crystal  space group  case  functional  remark  result
Ag6Zn6Sn  Immm, no. 71  -  r2SCAN  -  mean atomic volume 16.6 Å^3/atom
Mg2SnZnO4  Pmm2  Al substituting for Zn, 1 in 4  mBEEF  doubtful  total spin magnetic moment of the cell 0.250 μB; maximum spin magnetic moment on a single atom 0.023 μB
ScGa15Al16As32  I-42m, no. 121  -  r²SCANh  -  calculated energy band gap 1.98 eV
SnGe2O6  C2/c  electrons  r²SCAN with spin–orbit coupling  -  Seebeck coefficient (1e+18 cm⁻³ doping, 600 K) -448 μV K⁻¹; Seebeck coefficient (1e+19 cm⁻³ doping, 600 K) -254 μV K⁻¹; Seebeck coefficient (1e+20 cm⁻³ doping, 600 K) -94 μV K⁻¹
Zn3In2O6  P1  -  r2SCAN  -  effective mass of electrons 0.21 m₀
LiMgPtAl  F-43m, no. 216  -  r2SCAN  -  intensity reflection coefficient at 450 nm 39 %; intensity reflection coefficient at 550 nm 81 %; intensity reflection coefficient at 633 nm 87 %; intensity reflection coefficient at 650 nm 88 %
Mg2Al2Se3Te2  P-3m1, no. 164  -  r²SCAN+D3(BJ)  -  min. optical phonon freq. at Γ (imag. as negative) 30.60 cm-1; directionally averaged lattice thermal conductivity κ_L at 300 K 3.540 W/(m·K); κ_ph(300 K) perpendicular to the c axis 4.975 W/(m·K); lattice thermal conductivity in the c direction at 300 K 0.669 W/(m·K); mean κ_lat of the monoisotopic crystal at T = 300 K 3.634 W/(m·K)
C3H20Cl2N2O5Pt  P-1, no. 2  -  r²SCAN+rVV10  -  per-atom electron population of the occupied N(2p) states 3.8; N 2p-band center vs. VBM (occupied states) -5.87 eV; per-atom electron population of the occupied H(1s) states 0.5; H 1s-band center vs. VBM (occupied states) -5.84 eV; per-atom electron population of the occupied Pt(5d) states 7.9; Pt 5d-band center vs. VBM (occupied states) -3.36 eV
Ba2As6O11  P-1, no. 2  -  r2SCAN  -  energy above the convex hull 0.0 meV/atom; cohesive energy of the solid 4.56 eV atom⁻¹; ρ 4.65 g/cm³
Mn2CoPt  P4/mmm, no. 123  -  r2SCAN  -  shear modulus of elasticity 93.9 GPa; E-modulus 241 GPa; ν 0.28; ρ 11.4 g/cm³; B 186 GPa; universal anisotropic index 0.54
MgPdAuGa  Pmmm, no. 47  -  r2SCAN  -  plasma frequency ω_p 8.02 eV; v_F,rms 11.8 ×10⁵ m/s; product of electrical resistivity ρ and carrier mean free path λ 9.15 ×10⁻¹⁶ Ω m²; ħω_p,min 7.42 eV; maximum plasma frequency 8.55 eV; best-axis ρλ 8.56 ×10⁻¹⁶ Ω m²
LaNiBi  F-43m, no. 216  -  LDA  -  min. optical phonon freq. at Γ (imag. as negative) 122.3 cm-1
Hf2NbRu5B2  P4/mbm, no. 127  -  r2SCAN  -  plasma frequency ω_p 2.76 eV; v_F,rms 3.68 ×10⁵ m/s; product of electrical resistivity ρ and carrier mean free path λ 25.4 ×10⁻¹⁶ Ω m²; ħω_p,min 2.61 eV; maximum plasma frequency 3.05 eV; best-axis ρλ 18.5 ×10⁻¹⁶ Ω m²
SnP2S6  R3, no. 146  mobile holes (h⁺)  HSE06 with spin–orbit coupling  -  Seebeck coefficient (1e+18 cm⁻³ doping, 900 K) 790 μV K⁻¹; Seebeck coefficient (1e+19 cm⁻³ doping, 900 K) 592 μV K⁻¹; Seebeck coefficient (1e+20 cm⁻³ doping, 900 K) 394 μV K⁻¹; Seebeck coefficient (1e+21 cm⁻³ doping, 900 K) 202 μV K⁻¹
zinc-blende InAs  -  vanadium incorporated on the In sublattice  r²SCAN+rVV10 with HSE06 band edges  -  no. of unpaired e⁻ (charge 0) 2
cubic LaFeO3  Pm-3m, no. 221  -  CHGNet 0.3.0 (machine-learned potential)  -  min. optical phonon freq. at Γ (imag. as negative) -145.9 cm-1